Calculated properties

We ran r2SCAN on B18O21N4 (R32) and found that its mean linear thermal expansion at 300 K in the full quasi-harmonic approximation by r2SCAN is -10.1 10⁻⁶/K and its share of the positive part of the expansion at 300 K that modes with a negative Grüneisen parameter cancel, by r2SCAN is 185 %.